First-principles data

titanium niobium telluride Ti$_4$NbTe$_8$ (space group No. 12) / r2SCAN+rVV10 / magnetization M 0.23 Bohr magnetons per atom
vanadium iron silicide VFeSi (space group No. 38) / r2SCAN / d ln M/d ln V 1.86 / bulk modulus under hydrostatic loading 179 GPa
intermetallic Sc$_6$IrZn$_5$ (space group No. 65) / r2SCAN / real part ε$_1$ of the complex permittivity for 633 nm light 0.90 / imaginary part of the relative permittivity at 633 nm 17
rubidium potassium cerium fluoride Rb$_2$KCeF$_6$ (space group No. 14) / r2SCAN+U / energy separation to the next valence band of the same spin 0.00 eV